Simulation summary

α-HC(NH2)2SnI3 in Amm2 by r2SCAN+rVV10 → volume of the conventional unit cell 508.1 Å³, number of formula units Z 2
Co3Pd in No. 12 by DFT (PBEsol) → volume of the conventional unit cell (16 atoms) 185.2 Å³